Calculated properties

Calculations on Hf1 Mn1 Pt2 in P4/mmm with r²SCAN yield a density of electronic states at εF of 0.44 per eV per atom.